Calculated properties

Ra2SH2 in I4/mmm by vdW-DF2 → unit cell volume 269.4 Å³, number of formula units Z 2
FeSi-type RuSi by PBEsol → volume of the unit cell (Z = 4) 103.5 Å³
Sc5Ti3C2 in P-3m1 by PBE → unit-cell volume (10 atoms) 179.9 Å³
LiAgCl2 in R-3m by SevenNet-l3i5 (machine-learned potential) → cell volume (hexagonal axes) 238.7 Å³, number of formula units Z 3
IrCu3 in Pmm2 by optB88-vdW → unit cell volume 51.11 Å³, number of formula units Z 1
CuAgZn2 in Fm-3m by r²SCAN → cell volume 224.6 Å³, number of atoms in the cell 16
PtMn in P4/mmm by r²SCAN → unit cell volume (2 atoms) 29.63 Å³
Bi5Cu4S10 in C2/m by r²SCAN → cell volume V (Z = 2) 837.1 Å³
LaMnNi4 in P-6m2 by r²SCAN → volume of the conventional unit cell 88.32 Å³, number of formula units Z 1
B1 ZrN by PBE → volume of the unit cell (Z = 4) 96.34 Å³, volume per atom 12.04 Å³
TaNbN in P4/nmm by rev-vdW-DF2 → unit-cell volume (6 atoms) 78.07 Å³
AuO2 in Fd-3m by PBE (remark: doubtful) → unit cell volume (48 atoms) 821.4 Å³
SnNbMoSe6 in P3m1 by vdW-DF-cx → cell volume (Z = 1) 204.7 Å³
Na2BrF in P4/mmm by PBE → unit cell volume (4 atoms) 85.99 Å³
MnTaC2 in Amm2 by PET-OMat-S (machine-learned potential) → cell volume V 76.60 Å³, number of atoms in the cell 8
KSr2AsI2 in P-6m2 by rSCAN → cell volume (Z = 1) 230.7 Å³
BaCa2Ru4Si4 in I4mm by r²SCAN → unit cell volume 451.7 Å³, number of formula units Z 2, volume per atom 20.53 Å³
NbMoN in P31m by r2SCAN+rVV10 → volume of the conventional unit cell 115.2 Å³, number of atoms in the cell 9
Cr2InCl6 in P-31m by PET-OMat-S (machine-learned potential) → cell volume V (9 atoms) 246.1 Å³
In3GaAlAs5 in R3m by PET-MAD-S 1.6 (machine-learned potential) → unit cell volume (hexagonal axes, 30 atoms) 785.2 Å³
TaAs in Immm by MS2 → unit cell volume 136.7 Å³, number of atoms in the cell 8, volume per atom 17.08 Å³
K3NaSn3Se8 in P4/nbm by BEEF-vdW → unit-cell volume 992.1 Å³, number of formula units Z 2, volume per atom 33.07 Å³
La5Pd5Cu2 in C2/m by r²SCAN → cell volume V 564.2 Å³, number of atoms in the cell 24, volume per atom 23.51 Å³
Pu3Al in P4mm by PBEsol → cell volume V (Z = 1) 78.17 Å³